Q: What does DD-r2SCANH+SOC give for Sn₂S₅ in #12?
A: The theoretical smallest direct gap is 1.855 eV.